Calculated properties

Formula & Space group & Functional & RPA correction to the DFT formation energy [eV atom⁻¹] \\
\hline
CaCoC2 & Amm2 & derived from r²SCAN and from the RPA on formation and cohesion (on r²SCAN's orbitals) & 0.048 \\
TiCoPt & Cmcm & derived from r²SCAN and from the RPA on formation and cohesion (on r²SCAN's orbitals) & 0.001 \\
MgIn₂GeN₄ & I-42m & derived from r²SCAN and from the RPA on formation and cohesion (on r²SCAN's orbitals) & 0.047 \\